Computed values

- Fe2CoNi (Fm-3m), compare: mixture: RPBE volume calculated with the RPBE functional 11.93 Å3/atom, RPBE formation energy -0.003 eV/atom, maximum local magnetic moment (RPBE) 2.87 Bohr magnetons